monoclinic Ge2La2Pt (C2/m, no. 12) | r2SCAN | shear elastic modulus 37.8 GPa | modulus of elasticity 97.6 GPa | Poisson coefficient 0.29 | density 8.32 g/cm3 | bulk modulus of elasticity 74.9 GPa | universal anisotropy index A^U 0.50
CaLaZn2Ga2 (P-3m1) | r2SCAN | elastic modulus c11 141 GPa | elastic modulus c12 24.5 GPa | elastic modulus c13 32.8 GPa | elastic modulus c33 65.0 GPa | elastic modulus c44 45.8 GPa | elastic modulus c14 -2.1 GPa